Calculated properties

crystal	symmetry	theory	permittivity at 633 nm (ε1)	permittivity at 633 nm (ε2)
Sn4AuSr	Cmcm	r2SCAN meta-GGA	-6.7	27
PdFe2Sr3O9	P-3m1	r2SCAN+U	5.5	5.7
Sn4Cu4Tb3	Immm	r2SCAN meta-GGA	5.5	17
SnSc3Te2	C2/m	r2SCAN+rVV10	4.0	13
IrRuZrHf	F-43m	r2SCAN meta-GGA	6.3	15
Nb4Zr9O3	P63/mmc	r2SCAN meta-GGA	-1.9	28
BaAg2Cl6	Immm	r2SCAN+rVV10	1.7	1.4
Ba5Al5Ge	P-6m2	r2SCAN meta-GGA	2.6	20
GaCoMn2C	P4/mmm	r2SCAN meta-GGA	0.00	12
Mn3MoV2	P4/mmm	r2SCAN meta-GGA	4.8	19
InNb3	P4/mmm	r2SCAN meta-GGA	-1.3	31
Sn2PdRhCa	P4/nmm	r2SCAN meta-GGA	-8.9	16
AlGaCu4TiSc	P4/mmm	r2SCAN meta-GGA	0.42	13
AuPd3La2Si4	P-4m2	r2SCAN meta-GGA	-0.68	14
Ca2YZn6	P6/mmm	r2SCAN meta-GGA	-13	8.2
Au2PdY3	P4/mmm	r2SCAN meta-GGA	-4.7	4.5
Al2Y6CO	Fm-3m	r2SCAN meta-GGA	6.6	27
AlGaZn	I4mm	r2SCAN meta-GGA	-49	35
Ag2In	C2/c	r2SCAN meta-GGA	-15	15
Zn5Au4Sc2	Fmmm	r2SCAN meta-GGA	-5.7	21
AuPd5Ca6	Immm	r2SCAN meta-GGA	-12	8.0
PbCuHo	P63/mmc	r2SCAN meta-GGA	-4.5	18
RhNiY4	C2/c	r2SCAN meta-GGA	-0.36	14
Zn8MgCa3	R3m	r2SCAN meta-GGA	-19	18
Zn5Cu6Ni	Immm	r2SCAN meta-GGA	-18	10
Au3Sb	Cmcm	r2SCAN meta-GGA	-13	21
Au2AgTi	P4/mmm	r2SCAN meta-GGA	-7.5	14
Al2Pd2Mg	P-3m1	r2SCAN meta-GGA	-6.2	8.4
Ga5Ag3	Pmm2	r2SCAN meta-GGA	-35	18
AgCu5	Pmmm	r2SCAN meta-GGA	-11	7.3
AlPdCa	Imma	r2SCAN meta-GGA	-9.3	12
NiYBN	P4/nmm	r2SCAN meta-GGA	3.7	5.8